Calculated properties

[DFT-r2SCAN] InZr3N2 (P63/mmc): smallest cell that fits diamond(001) within 2% = 101 Å²